Computed values

lanthanum palladium platinum germanide La2Pd3PtGe4 in P-4m2, #115 by r2SCAN → dip position in the reflection spectrum 410 nm, reflectance at the dip minimum 32 %
antiperovskite La3InO in Pm-3m, #221 by r²SCAN+rVV10 → dip position in the reflection spectrum 530 nm, reflectance at the dip minimum 54 %